crystal	space group	case	method	remark	result
Zr8Cu3Ag	P4/mmm	-	r2SCAN	-	unscreened plasma energy of the conduction electrons 3.33 eV; unscreened plasma energy (minimum over polarisation directions) 2.81 eV; position of the lowest plasmon resonance 13.68 eV; −Re(ε)/Im(ε) at a wavelength of 633 nm 0.02; absorptance averaged over the solar spectrum in the opaque limit 39 %; visible light transmission (VLT) through a 10 nm film 18 %
trigonal LiLa3HfTiO9	P3c1, no. 158	-	r2SCAN	-	shear modulus G 67 GPa; elastic modulus 166 GPa
ZrAl5	Cmmm	-	r2SCAN	-	400–700 nm absorption cross section per volume of a sphere in water in the small-particle limit 9.4 μm²/μm³; 700–1350 nm absorption cross section per volume of a sphere in water in the small-particle limit 3.4 μm²/μm³
triclinic Hg2TcF6	P-1, no. 2	-	r2SCAN	-	density of states effective mass for electrons 0.96 m0; effective density of states in the conduction band at 300 K 2.4e+19 per cm³; energy distance to the next-lowest conduction band with the same spin orientation 0.36 eV; hole mass 4.4 m0; hole density-of-states effective mass 4.0 m0; hole effective density of states (Nv) at 300 K 2e+20 per cm³
tetragonal Sr2AgCuS2F2	P-4m2, no. 115	-	r2SCAN	-	convex hull distance ΔE_hull 34 meV atom⁻¹; E_coh 4.51 eV per atom; theoretical density 5.21 g/cm3
FeCo (110) on an orthorhombic BaTiO3 (010) substrate	-	-	r2SCAN+rVV10	-	d_min (film–substrate) 2.06 Å; potential step due to the interface dipole 1.42 eV
triclinic MgNiP2O7	P1, no. 1	-	r2SCAN+U, with HSE06's ε∞	-	highest longitudinal piezoelectric g constant 95.4 mV m/N; highest piezoelectric coupling k² for thickness-longitudinal vibration 5.1 %
orthorhombic ordered RhAl1.5In1.5	Pmc2_1, no. 26	at 2 GPa	PBEsol	-	atomic volume 17.7 Å³/atom
TaGe2 (0001) on a hexagonal CuI (0001)A substrate	-	-	r2SCAN+rVV10	-	d_min (film–substrate) 2.39 Å; potential step due to the interface dipole -0.330 eV
orthorhombic Sc2Hf3Al	Cmmm, no. 65	-	r2SCAN	-	density of states at the Fermi energy including spin-orbit interaction 1.01 per eV per atom; cohesive energy E_c including the spin-orbit interaction 5.04 eV per atom
pyrite FeS2	Pa-3	-	vdW-DF2	-	net spin moment 0.00 μ_B/atom
tetragonal Cs3MnH5	I4/mcm, no. 140	-	r2SCAN	-	5p-projected electron count per Cs site in the occupied bands 6.0; occupied Cs 5p band center relative to the valence band maximum -8.60 eV; 3d-projected electron count per Mn site in the occupied bands 5.3; occupied Mn 3d band center relative to the valence band maximum -2.48 eV; 1s-projected electron count per H site in the occupied bands 1.6; occupied H 1s band center relative to the valence band maximum -1.92 eV
Ag5Al2	C2/c	-	r2SCAN	-	imaginary part of the interband dielectric function at 0.5 eV 88; imaginary part of the interband dielectric function at 0.75 eV 46; imaginary part of the interband dielectric function at 1 eV 33; imaginary part of the interband dielectric function at 1.25 eV 18; imaginary part of the interband dielectric function at 1.5 eV 12; imaginary part of the interband dielectric function at 2 eV 10
GaN with an a-Y0.8B0.2O1.09N0.27 overlayer	-	-	r2SCAN with hybrid band edges	a learned potential made the glass; this method failed a lab check: barrier for electrons	ΔE_c (insulator relative to the semiconductor) 1.282 eV
cubic MgSc5Se8	F-43m, no. 216	-	r2SCAN+rVV10	-	real part of the dielectric function at 633 nm 7.1; imaginary permittivity ε″ at 633 nm 0.06
orthorhombic Y2AgGa	Amm2, no. 38	-	HSE03	-	lowest Γ-point phonon frequency excluding acoustic modes (imaginary reported as negative) 96.62 1/cm
tetragonal CsK2TaO4	I-42m, no. 121	-	r2SCAN	-	electric field gradient V_zz at O 0.95 ×10²¹ V/m²; asymmetry parameter of the electric field gradient at O 0.12; magnitude of the O quadrupole coupling constant 0.591 MHz; highest O NQR frequency 0.177 MHz
Zr2TiNi4Sb4	I-42m	-	r2SCAN	-	electron eff. mass (ab plane) 1.4 m0; effective mass of electrons along the crystallographic c axis 0.54 m0
BiInRuO6	P-31c	-	HSE06	-	calculated E_g 0.00 eV
tetragonal Sc2MnCdC	P4/mmm, no. 123	-	HSE06	not the ground state; doubtful	calculated E_g 0.00 eV
hexagonal Ca2MgIr3	P6_3/mmc, no. 194	-	r2SCAN	-	avg. spin mag. moment per Ir (own + induced) 0.16 μB
tetragonal TaPd2Ga	P4/mmm, no. 123	-	OFR2	-	N(E) within ~0.2 eV of E_F 0.620 states/eV per atom; average v_F 5.058 10⁵ m/s
EuSnTeO6	P312	at 600 K	r2SCAN	-	κ_ph 2.8 W m-1 K-1; κ_lat without phonon-isotope scattering 2.8 W m-1 K-1; lattice thermal conductivity at a grain size of 100 nm 2.3 W m-1 K-1; lattice thermal diffusivity 1.0 mm²/s; constant-volume heat capacity 2.68 MJ/(m³ K); heat-capacity-weighted anharmonic linewidth (% of frequency) 4.2
HfFe4B	P6/mmm	-	r2SCAN	-	real part of the dielectric function at 633 nm -0.49; imaginary permittivity ε″ at 633 nm 26